P-3m1 HfS2(0001) on P63mc BeO(11-20) by r2SCAN+rVV10 with HSE06 band edges => ΔEv (film relative to the substrate) 1.52 eV, ΔEc (film relative to the substrate) -6.23 eV
MnIn (space group P6/mmm) by DFT-r2SCAN (remark: without LO-TO splitting) => highest-frequency Γ mode without LO–TO splitting 250 cm⁻¹
CuHfNS (space group R-3m) by DFT-HSE06 => computed minimum direct band gap 2.87 eV, computed band gap with SOC 1.79 eV, computed spin-orbit-corrected direct band-gap energy 2.82 eV
Ba2FeCrO5 (space group P63/mmc, no. 194) by r2SCAN+U => calculated density 5.53 g/cc, energy above the lowest-energy combination of other phases 25 meV/atom
SmSnF7 (space group P21/c, no. 14) by r2SCAN shifted to the HSE06 gap => refractive index n (λ → ∞) 1.46, ion-clamped dielectric constant 2.13, RI at 589 nm 1.47, birefringence in the long-wavelength limit 0.011, birefringence value (Δn) at λ = 589 nm 0.012, Abbe no. 89
Cs3MgH5 (space group I4/mcm) by DFT-r2SCAN => K0 12 GPa
Mg2SnGeN4 (space group Pmn21), N vacancy, site 2a at 0 0.36 0.11, in equilibrium with the phases into which the crystal would decompose by r2SCAN with HSE06 band edges => midgap formation energy 1.37 eV
BaAuO2(10-10) surface (space group R-3m, no. 166), film thickness 10.9 Å by DFT-r2SCAN => average distance from each atom to its closest neighbor 2.071 Å, slab thickness between the outermost nuclei 9.939 Å, separation of the closest pair of atoms 1.839 Å
Mn2VO4(OH) (space group Pnma, no. 62) by r2SCAN+U => b-axis hole mass mh,b 4.3 mₑ, effective hole mass along the crystallographic c axis 44 mₑ, hole effective mass along a 47 mₑ
BaB4S7 (space group Pmn21) by r2SCAN with spin–orbit coupling => spin-splitting energy ΔE (VB) 0.00 meV, conduction-band spin splitting 0.00 meV
Cd3SnP2S2 (space group Pmc21, no. 26) by r2SCAN+rVV10 => calculated density 4.81 g/cc, energy above the lowest-energy combination of other phases 9 meV/atom, cohesive energy (E_coh) 3.05 eV atom⁻¹
Hf6MoPd (space group I4/mmm, no. 139) by DFT-r2SCAN => Vzz at the Mo nucleus -5.34 ×10²¹ V/m², Mo quadrupolar asymmetry parameter ηQ 0.00, magnitude of e²qQ/h at the Mo site 2.84 MHz, highest Mo NQR frequency 0.853 MHz, Vzz at the Pd nucleus 4.21 ×10²¹ V/m², Pd quadrupolar asymmetry parameter ηQ 0.00
CaLaPd5Si2 (space group P4/mmm, no. 123) by DFT-r2SCAN => mean atomic volume 18 Å3/atom
Ba3Zn3N4 (space group P4/mmm, no. 123) by DFT-r2SCAN => calculated density 5.42 g/cc, energy above the lowest-energy combination of other phases 104 meV/atom, cohesive energy (E_coh) 3.41 eV atom⁻¹, D(EF) 0.37 per eV per atom
MgHfZnIn (space group Pmmm, no. 47) by DFT-r2SCAN => density of states at the Fermi level 0.32 per eV per atom
Zr5Sn3O (space group P63/mcm, no. 193) by DFT-PBEsol => mean atomic volume 19 Å3/atom
LiBeN (space group P21/c, no. 14), electrons by HSE06 with spin–orbit coupling => 900 K Seebeck coefficient when doped to 1e+18 carriers per cubic centimeter -570 μV/K, 900 K Seebeck coefficient when doped to 1e+19 carriers per cubic centimeter -372 μV/K, 900 K Seebeck coefficient when doped to 1e+20 carriers per cubic centimeter -186 μV/K
SrFeIrO5 (space group P-1, no. 2) by r2SCAN+U => energy above the convex hull 33 meV/atom, calculated density 6.59 g/cc, formation energy with SOC -1.811 eV atom⁻¹
ScZn4Al (space group C2/m) by DFT-r2SCAN => single-crystal elastic constant C11 184 GPa, single-crystal elastic constant C12 48.1 GPa, single-crystal elastic constant C13 46.8 GPa, single-crystal elastic constant C22 188 GPa, single-crystal elastic constant C23 43.7 GPa, single-crystal elastic constant C33 153 GPa
Rb4LuSbCl12 (space group P4/mmm, no. 123) by r2SCAN+rVV10 => CBM effective mass 1.70 mₑ
Ho2Ni3B6 (space group Cmmm, no. 65) by DFT-r2SCAN (remark: 4f moments left out) => slope of ln(magnetic moment) vs. ln(volume) 5.03, bulk modulus under hydrostatic loading 199 GPa
HfS3 (space group P21/m, no. 11), shear strain of +3.6% between the [100] and [010] directions by MACE-MPA-0+D3(BJ) (machine-learned potential) => lowest optical phonon frequency at Γ (imaginary shown as negative) 64.91 cm⁻¹
CaNiRh2C (space group P4/mmm) by DFT-r2SCAN => ε2 at 0.5 eV excluding the intraband (Drude) term 21, ε2 at 0.75 eV excluding the intraband (Drude) term 29, ε2 at 1 eV excluding the intraband (Drude) term 33, ε2 at 1.25 eV excluding the intraband (Drude) term 45, ε2 at 1.5 eV excluding the intraband (Drude) term 35, ε2 at 2 eV excluding the intraband (Drude) term 24
Ra3Np2N6 (space group I4/mmm) by DFT-r2SCAN => average Bader volume per Ra atom 28.5 Å^3, average Bader volume per Np atom 18.3 Å^3, average Bader volume per N atom 15.8 Å^3
(HXe)(CN) (space group R3m, no. 160) by DFT-HSE06 => computed band gap 4.9 eV
C7H7IN2O (space group C2/c, no. 15) by r2SCAN+rVV10 => enthalpy of formation -0.1 eV atom⁻¹
La3MnWO6S3 (space group P63/m, no. 176) by DFT-r2SCAN => largest magnetic moment from the spin density integrated over an atomic sphere 3.50 μ_B, energy of the most stable non-altermagnetic spin configuration with respect to the most stable altermagnetic one -115 meV per magnetic atom
CaAl2Te4 (space group P4/nbm), at 600 K by r2SCAN+rVV10 => lattice thermal conductivity along the a axis 0.66 W m⁻¹ K⁻¹, κph ∥ b 0.66 W m⁻¹ K⁻¹, phonon thermal conductivity parallel to c 1.4 W m⁻¹ K⁻¹
ScNi5Al2 (space group I4/mmm) by DFT-r2SCAN => ε2 at 0.5 eV excluding the intraband (Drude) term 51, ε2 at 0.75 eV excluding the intraband (Drude) term 32, ε2 at 1 eV excluding the intraband (Drude) term 35, ε2 at 1.25 eV excluding the intraband (Drude) term 36, ε2 at 1.5 eV excluding the intraband (Drude) term 28, ε2 at 2 eV excluding the intraband (Drude) term 27
trigonal Si3N4 (10-10) with a V6Si5 (011) overlayer by r2SCAN+rVV10 (remark: this method failed a lab check: work of separation) => work of separation 2.55 J/m^2
La3FeO6 (space group Cmc21) by r2SCAN+U => oxygen 2p occupation number per atom 4.8, occupied O 2p band center relative to the valence band maximum -1.75 eV
Na5AmO6 (space group C2/m, no. 12), at T = 300 K by DFT-r2SCAN => lattice thermal conductivity along the a axis within a single 100 nm grain 2.0 W m⁻¹ K⁻¹, intragrain lattice thermal conductivity along b for a grain size of 100 nm 2.0 W m⁻¹ K⁻¹, intragrain lattice thermal conductivity along c for a grain size of 100 nm 2.1 W m⁻¹ K⁻¹